Formula & Space group & Case & Method & Remark & Result \\
\hline
Pnma LaLuO3(100)/I-42d MgGeP2(001) junction & - & - & r2SCAN+rVV10 with HSE06 band edges & - & VBM of LaLuO3 relative to MgGeP2 -2.40 eV; CBM of LaLuO3 relative to MgGeP2 2.07 eV \\
Ga4NbZr & Pmmm & - & DFT-r2SCAN & - & ΔH_f -0.47 eV per atom \\
wurtz-stannite GaCd2AgSe4 & - & - & r2SCAN+rVV10 and r2SCAN & - & centre of the most intense infrared absorption band 244 cm-1; integrated intensity of the strongest infrared absorption band 178 km/mol; total infrared absorption intensity 1250 km/mol; frequency of the highest polar LO mode 260 cm-1 \\
P-1 HfZrO4(001) [baddeleyite (001)]/I4/mcm Ba3SiO5(001) junction & - & - & r2SCAN+rVV10 with HSE06 band edges & - & VBM of HfZrO4 relative to Ba3SiO5 -1.86 eV; CBM of HfZrO4 relative to Ba3SiO5 -1.43 eV \\
AgMnP2O7 & P21/c & - & r2SCAN+U & - & mean Bader atomic volume of silver 19.4 Å^3; mean Bader atomic volume of manganese 7.8 Å^3; mean Bader atomic volume of phosphorus 2.8 Å^3; mean Bader atomic volume of oxygen 14.1 Å^3 \\
AlGa2NAs2 & P3m1 & - & BEEF-vdW & - & ΔH_f -0.16 eV per atom \\
In3AlNPAs2 & Pmm2 & - & DFT-PBEsol & - & alloy formation enthalpy from the Pmm2 parent compounds In4NPAs2 and Al4NPAs2 26.86 meV atom⁻¹ \\
In2BiP & I-42d & - & r2SCAN+rVV10 & without scattering by electrons & lattice contribution to the thermal conductivity along a at 300 K (Boltzmann transport, r2SCAN functional) 5.59 W/mK; b-axis lattice thermal conductivity at 300 K from the Boltzmann transport equation with r2SCAN 5.59 W/mK; phonon thermal conductivity along the c axis at 300 K from r2SCAN Boltzmann transport calculations 4.82 W/mK; average LTC at 300 K excluding isotope scattering, from r2SCAN Boltzmann transport calculations 5.33 W/mK; lattice thermal conductivity along the most conductive direction at 300 K (BTE, r2SCAN) 5.59 W/mK \\
Pd2BaP4 & I4/mmm & electron carriers & HSE06 with spin–orbit coupling & - & Seebeck coefficient α for a doping density of 1e+18/cm³ at 300 K 24 μV/K; Seebeck coefficient α for a doping density of 1e+19/cm³ at 300 K 25 μV/K; Seebeck coefficient α for a doping density of 1e+20/cm³ at 300 K 25 μV/K; Seebeck coefficient α for a doping density of 1e+21/cm³ at 300 K -9 μV/K \\
SrTe2 & I4/mcm & - & HSE06 with spin–orbit coupling & - & Seebeck coefficient at zero doping and 600 K with 1/τ(E) ∝ DOS(E) 649 μV/K; Seebeck coefficient at zero doping and 900 K with 1/τ(E) ∝ DOS(E) 444 μV/K \\
RuAg2Br6 & Fm-3m & - & DFT-r2SCAN & not the ground state & magnetic moment 0.22 μ_B/atom \\
Cs2PoF6 & P-3m1 & - & r2SCAN shifted to the HSE06 gap & - & n_o(589 nm) 1.63; n_c(589 nm) 1.61 \\
GaCo5Y2B2 & P4/mbm & - & DFT-r2SCAN & - & cell volume per atom 12.3 Å3/atom \\
MnCsF4 & P4/n & temperature: 300 K & r2SCAN+U & - & κ_lat (a axis) 1.1 W/mK; lattice thermal conductivity along the b axis 1.1 W/mK; c-axis lattice thermal conductivity 0.59 W/mK \\
Rh2CoTeO8 & Cmmm & - & r2SCAN+U & - & V_zz(Co) 14.7 ×10²¹ V/m²; electric field gradient asymmetry η at the cobalt nucleus 0.76; magnitude of e²qQ/h at the Co site 149 MHz; Co NQR frequency ν_NQR (highest line) 29.9 MHz; V_zz(Rh) 5.60 ×10²¹ V/m²; electric field gradient asymmetry η at the rhodium nucleus 0.54 \\
In6MgCa2 & P6/mmm & - & DFT-r2SCAN & - & reflection dip wavelength λ_dip 410 nm; minimum reflectance of the dip 63 % \\